When Ba7Bi4O (#12) is calculated with HSE06+SOC, the ni(600 K) is 4.8e+15 cm^-3 and the ni(900 K) is 3.8e+17 cm^-3.

When MoSBr (#216) is calculated with r2SCAN+SOC (remark: The undoped crystal's own electrons and holes change the coefficient by 10 μV/K or more up to 10¹⁸ per cm³ at 600 K and up to 10²⁰ at 900 K, and the second set's often at heavier doping and lower temperature too. Those values, of which some even have their sign reversed, hang on the gap, and on giving electrons and holes the same relaxation time. r2SCAN usually makes a gap too narrow. HSE06 gives these bands a gap of 1.72 eV; The holes are so heavy that they may hop rather than move in bands, which the calculation assumes), the ni(600 K) is 3.4e+16 cm^-3 and the ni(900 K) is 1.6e+18 cm^-3.

When BiSe2 (C2/m) is calculated with HSE06+SOC, the ni(600 K) is 3.3e+15 cm^-3 and the ni(900 K) is 2.5e+17 cm^-3.

When Sr3Mg2Cu2Sb4 (P-3m1) is calculated with r2SCAN+SOC (remark: The undoped crystal's own electrons and holes change the coefficient by 10 μV/K or more up to 10¹⁸ per cm³ at 600 K and up to 10¹⁹ at 900 K, and the second set's often at heavier doping and lower temperature too. Those values hang on the gap, and on giving electrons and holes the same relaxation time. r2SCAN usually makes a gap too narrow. HSE06 gives these bands a gap of 0.60 eV), the ni(300 K) is 1.5e+16 cm^-3, the ni(600 K) is 1.3e+18 cm^-3 and the ni(900 K) is 8.1e+18 cm^-3.

When 2H-lead iodide (#164) is calculated with r2SCAN+SOC, the ni(900 K) is 1.8e+15 cm^-3.

We ran HSE06+SOC on LaPdAs (#194) and found that its ni(300 K) is 1.4e+20 cm^-3, its ni(600 K) is 1.8e+20 cm^-3 and its ni(900 K) is 2.5e+20 cm^-3.

We ran r2SCAN+SOC on SrYAgSe3 (#63) and found that its ni(900 K) is 2.8e+15 cm^-3.

We ran r2SCAN+SOC on W3MoSe4S4 (#187) (remark: The undoped crystal's own electrons and holes change the coefficient by 10 μV/K or more up to 10¹⁹ per cm³ at 900 K, and the second set's often at heavier doping and lower temperature too. Those values hang on the gap, and on giving electrons and holes the same relaxation time. r2SCAN usually makes a gap too narrow. HSE06 gives these bands a gap of 0.95 eV) and found that its ni(600 K) is 5.8e+16 cm^-3 and its ni(900 K) is 1.1e+18 cm^-3.

We ran HSE06+SOC on Cu2GeO3 (#9) and found that its ni(900 K) is 1.7e+16 cm^-3.

We ran r2SCAN+SOC on KNbS2 (#194) (remark: The undoped crystal's own electrons and holes change the coefficient by 10 μV/K or more up to 10¹⁸ per cm³ at 900 K, and the second set's often at heavier doping and lower temperature too. Those values hang on the gap, and on giving electrons and holes the same relaxation time. r2SCAN usually makes a gap too narrow. HSE06 gives these bands a gap of 1.29 eV) and found that its ni(600 K) is 1e+16 cm^-3 and its ni(900 K) is 4.7e+17 cm^-3.

When In2SiTe (#122) is calculated with HSE06+SOC, the ni(600 K) is 4.4e+14 cm^-3 and the ni(900 K) is 2.8e+16 cm^-3.

When Ba5Bi2OSe (P4/mmm) is calculated with HSE06+SOC, the ni(300 K) is 6.6e+14 cm^-3, the ni(600 K) is 1.6e+17 cm^-3 and the ni(900 K) is 1.4e+18 cm^-3.